First-principles data

## intermetallic CrRh3 (P63/mmc)
r2SCAN meta-GGA results
magnetic moment: 0.00 μB per formula unit

## Ti3GeO8 (Cmmm)
HSEsol results
magnetic moment: 0.00 μB per formula unit

## intermetallic Ni4CuAg2 (Cmcm)
r2SCAN+rVV10 results
remark: another spin order may be lower
magnetic moment: 2.61 μB per formula unit

## RaOs2O6 (radium osmium oxide) (R3)
r2SCAN meta-GGA results
magnetic moment: 0.00 μB per formula unit

## Pt2Se5Te3V2 (P3m1)
HSE12 results
remark: another spin order may be lower
magnetic moment: 2.24 μB per formula unit

## Ni3AlTe2 (P63/mmc)
r2SCAN+rVV10 results
magnetic moment: 0.00 μB per formula unit

## Cs6MnO4 (cesium manganese oxide) (P63mc)
r2SCAN meta-GGA results
magnetic moment: 0.00 μB per formula unit

## niobium monoboride (NbB) (Pnma)
r2SCAN meta-GGA results
magnetic moment: 0.00 μB per formula unit